Computed values

At the HSEsol level, BaSiB<sub>2</sub>Te<sub>6</sub> in P1 shows a cell volume of 280.4 Å³ and a number of atoms in the cell of 10. According to PBEsol, GaInO3 in R3 has a volume of the conventional unit cell (hexagonal axes) of 347.1 Å³ and a number of formula units Z of 6. At the PBEsol level, AgCsO in Cmcm shows a cell volume of 349.3 Å³ and a number of formula units Z of 4. At the BEEF-vdW level, MgAl2S4 in R-3m shows a conventional cell volume (hexagonal axes) of 453.2 Å³, a number of formula units Z of 3 and a volume per atom of 21.58 Å³. At the SCAN level, vacancy-ordered double perovskite cesium tellurium bromide in Fm-3m shows a volume of the unit cell (Z = 4) of 1329 Å³. According to PBEsol, Zn<sub>3</sub>Cd<sub>3</sub>SeTe<sub>5</sub> in P3m1 has a unit cell volume of 357.9 Å³ and a number of formula units Z of 1. According to LDA, Cd<sub>2</sub>SbBr in P3m1 has a volume of the conventional unit cell (Z = 1) of 130.5 Å³. At the PET-OMat-S+D3(BJ) (machine-learned potential) level, AlGa<sub>2</sub>In<sub>2</sub>Sb<sub>5</sub> in C222<sub>1</sub> shows a volume of the conventional unit cell of 1249 Å³ and a number of formula units Z of 4. At the PBEsol level, InAuHf in F-43m shows a unit cell volume (Z = 4) of 261.1 Å³. At the PET-OMAD-S (machine-learned potential) level, In<sub>4</sub>Al<sub>2</sub>Sr<sub>3</sub> in C2/m shows a unit cell volume (Z = 2) of 505.4 Å³. According to PBEsol, Pd<sub>2</sub>Ge in P4/nmm has a unit cell volume (6 atoms) of 90.94 Å³. At the r²SCAN level, ZrTa2Zn in P4/nmm shows a unit cell volume of 1457 Å³, a number of formula units Z of 20 and a volume per atom of 18.21 Å³.